{"compound": "β-Y2Si2O7", "space_group": "C2/m", "method": "r2SCAN", "Raman shift Δν̃ of the most intense peak [cm-1]": 399, "percent area of the most intense Raman band": 21, "scattering efficiency per unit path length and solid angle of the strongest Raman peak [×10⁻⁹ per cm per sr]": 21, "total Raman scattering efficiency S [×10⁻⁹ per cm per sr]": 100, "average electronic dielectric constant": 3.06}
{"compound": "β-K₂Hg₃Ge₂S₈", "method": "r2SCAN+rVV10", "average vibrational frequency of the potassium atoms [cm-1]": 109, "average vibrational frequency of the mercury atoms [cm-1]": 67, "average vibrational frequency of the germanium atoms [cm-1]": 211, "average vibrational frequency of the sulfur atoms [cm-1]": 236}
{"compound": "hexagonal Ti₆CoSe₂", "space_group": "P-62m", "method": "r2SCAN", "Re εr at 633 nm wavelength": -4.0, "imaginary part of the dielectric function at 633 nm": 25}
{"compound": "tetragonal HfO₂ (001) on cubic GeTe (110), lattice match 2", "method": "r2SCAN+rVV10 with HSE06 band edges", "Ev(HfO₂) - Ev(GeTe) [eV]": -4.45, "Ec(HfO₂) - Ec(GeTe) [eV]": 1.57}
{"compound": "monoclinic Mg₂Nb₂O₇", "space_group": "C2/m", "system": "(010) slab, slab thickness = 4.4 Å", "method": "vdW-DF-C09", "surface electron affinity χ [eV]": 2.7}
{"compound": "MgBeSn2As4", "space_group": "I-4", "method": "r2SCAN+rVV10", "calculated band gap [eV]": 0.9}
{"compound": "orthorhombic CaPd₄", "space_group": "Imma", "method": "r2SCAN", "reflectivity at 450 nm [%]": 52, "reflectivity at 550 nm [%]": 56, "reflectivity at 633 nm [%]": 57, "reflectivity at 650 nm [%]": 57}
{"compound": "monoclinic Y₄Hf₂As₅P", "space_group": "Cm", "system": "uniaxial strain ε = -1.2% along [010]", "method": "r2SCAN", "electronic density of states near the Fermi level (within about 0.4 eV) [states/eV per atom]": 0.264, "strain energy per atom [meV atom⁻¹]": 1.522, "σ_uniaxial (tensile > 0) [GPa]": -1.795}
{"compound": "rhombohedral Y₃Au₄", "space_group": "R-3", "method": "r2SCAN", "main component Vzz of the EFG tensor at Y [×10²¹ V/m²]": -1.57, "ηQ(Y)": 0.94}
{"compound": "Na2PbBr4", "space_group": "Cmmm", "method": "HSE06", "calculated lowest direct bandgap [eV]": 4.21, "calculated Eg (with SOC) [eV]": 3.54, "calculated direct gap Eg,dir with spin-orbit coupling included [eV]": 3.69}
{"compound": "tetragonal AuHfN", "space_group": "I4/mmm", "method": "HSE06", "calculated Eg (with SOC) [eV]": 0.00}
{"compound": "pyrite-type CdS₂", "space_group": "Pa-3", "system": "O incorporated on the S sublattice", "method": "r2SCAN with HSE06 band edges", "remark": "further charges may be stable", "charge-state transition level (0/-2) referenced to the VBM [eV]": 1.14, "charge-state transition level (0/-2) under the CBM [eV]": 1.06}
{"compound": "TbTe", "space_group": "Fm-3m", "method": "r2SCAN+rVV10", "remark": "4f moments left out", "net spin moment [μB/atom]": 0.0}
{"compound": "monoclinic Cu₅Au₂Al₂", "space_group": "C2/m", "method": "r2SCAN", "free-carrier plasma frequency [eV]": 6.20, "rms electron group velocity at EF [×10⁵ m/s]": 8.49, "product of electrical resistivity ρ and carrier mean free path λ [×10⁻¹⁶ Ω m²]": 11.5, "ħω_p,min [eV]": 5.15, "largest principal plasma frequency [eV]": 6.99, "ρ × λ (best axis) [×10⁻¹⁶ Ω m²]": 9.19}
{"compound": "fluorite CaF₂ (111) on wurtz-stannite Cu₂HgSiSe₄ (010)", "method": "r2SCAN+rVV10 with HSE06 band edges", "Ev(CaF₂) - Ev(Cu₂HgSiSe₄) [eV]": -4.55, "Ec(CaF₂) - Ec(Cu₂HgSiSe₄) [eV]": 3.91}
{"compound": "Ti6CTe", "space_group": "R-3m", "method": "r2SCAN", "interband part of Im ε(ω) at a photon energy of 3 eV": 12, "interband part of Im ε(ω) at a photon energy of 5 eV": 7.5}
{"compound": "WSi2 on InAlP2(001)", "method": "r2SCAN with HSE06 band edges", "remark": "this method failed a lab check: a barrier's change between two contacts on one III–V crystal; this method failed a lab check: a barrier's change between two nitrides or other such compounds on Si or Ge", "ΦBn [eV]": 1.12, "ΦBp [eV]": 1.11}
{"compound": "CsAuS2", "space_group": "P4/mbm", "method": "r2SCAN+rVV10", "main component Vzz of the EFG tensor at Cs [×10²¹ V/m²]": 6.72, "ηQ(Cs)": 0.00, "magnitude of the Cs quadrupole coupling constant [MHz]": 0.558, "Cs NQR frequency ν_NQR (highest line) [MHz]": 0.120, "main component Vzz of the EFG tensor at S [×10²¹ V/m²]": -17.6, "ηQ(S)": 0.23}
{"compound": "tetragonal ScPtCo₂", "space_group": "P4/mmm", "method": "SevenNet-0 (machine-learned potential)", "remark": "doubtful: it relaxed to a cell whose proportions differ from the given one's by over 8%", "K0 [GPa]": 146}
{"compound": "monoclinic KCdBe₂F₈", "space_group": "C2/m", "method": "r2SCAN", "net spin moment [μB/atom]": 0.1}
{"compound": "Y3Cu3Ga", "space_group": "C2/m", "method": "r2SCAN", "worst-axis ρ0λ [×10⁻¹⁶ Ω m²]": 32.5}
{"compound": "Ca4S3", "space_group": "R-3m", "system": "(10-11) surface, 6.8 Å film", "method": "r2SCAN", "WF [eV]": 3.6}
{"compound": "monoclinic SrCa₃Au₂", "space_group": "C2/m", "method": "r2SCAN", "average Bader charge of Sr [e]": 1.31, "average Bader charge of Ca [e]": 1.06, "average Bader charge of Au [e]": -2.25}
{"compound": "tetragonal MnPdPtIn", "space_group": "I-4m2", "method": "r2SCAN", "C11 [GPa]": 244, "C12 [GPa]": 69.8, "C13 [GPa]": 146, "C33 [GPa]": 166, "C44 [GPa]": 73.4, "C66 [GPa]": 2.2}